Computed values

orthorhombic MgFeGaO4 (Imma); r²SCAN+U; C11: 304 GPa; C12: 84.8 GPa; C13: 146 GPa; C22: 308 GPa; C23: 147 GPa; C33: 246 GPa
orthorhombic germanium diphosphide (Pbam); r²SCAN+rVV10; C11: 27.9 GPa; C12: 11.7 GPa; C13: 17.8 GPa; C22: 32.3 GPa; C23: 13.9 GPa; C33: 166 GPa
TiAu (P4/mmm); r2SCAN; C11: 218 GPa; C12: 88.4 GPa; C13: 134 GPa; C33: 217 GPa; C44: 87.4 GPa; C66: 38.7 GPa
HgZnS2 (Pna21); r2SCAN; C44: 20.2 GPa; C55: 19.5 GPa; C66: 22.8 GPa
monoclinic Sr2PdP2 (C2/m); r2SCAN; C46: -2.5 GPa
La4Zr3O12 (P-1); r2SCAN; C24: 12.8 GPa; C25: -3.6 GPa; C26: -12.8 GPa; C34: 12.0 GPa; C35: -2.7 GPa; C36: -0.3 GPa
orthorhombic MgIrPdZn (Pmmm); r2SCAN; C11: 220 GPa; C12: 142 GPa; C13: 124 GPa; C22: 275 GPa; C23: 85.3 GPa; C33: 268 GPa
TbCrO3 (Pnma); r²SCAN+U; C11: 333 GPa; C12: 133 GPa; C13: 171 GPa; C22: 360 GPa; C23: 126 GPa; C33: 323 GPa
triclinic C12H28N6NiS2 (P-1); r²SCAN+rVV10; C11: 18.2 GPa; C12: 10.6 GPa; C13: 7.2 GPa; C22: 24.7 GPa; C23: 6.6 GPa; C33: 21.1 GPa
La6In5Sn (Cmmm); r2SCAN; C11: 85.6 GPa; C12: 19.3 GPa; C13: 49.3 GPa; C22: 84.0 GPa; C23: 48.4 GPa; C33: 54.8 GPa
CoAuO2 (R-3m); r²SCAN+U; C11: 336 GPa; C12: 118 GPa; C13: 139 GPa; C33: 486 GPa; C44: 39.1 GPa; C14: -2.3 GPa
cubic Mn2TiSb (Fm-3m); r2SCAN; C11: 108 GPa; C12: 96.4 GPa; C44: 76.7 GPa
orthorhombic MgPtGa4 (Cmcm); r2SCAN; C11: 90.8 GPa; C12: 72.5 GPa; C13: 74.1 GPa; C22: 194 GPa; C23: 58.2 GPa; C33: 112 GPa
strontianite (SrCO3) (Pnma); r2SCAN; C11: 77.2 GPa; C12: 34.6 GPa; C13: 45.2 GPa; C22: 156 GPa; C23: 56.7 GPa; C33: 109 GPa
triclinic LiZnBO3 (P-1); r2SCAN; C44: 50.3 GPa; C55: 58.1 GPa; C66: 42.1 GPa; C14: 19.0 GPa; C15: 15.9 GPa; C16: -14.7 GPa
tetragonal LaY2SnN (P4/mmm); r2SCAN; C11: 161 GPa; C12: 63.8 GPa; C13: 43.2 GPa; C33: 154 GPa; C44: 40.6 GPa; C66: 70.4 GPa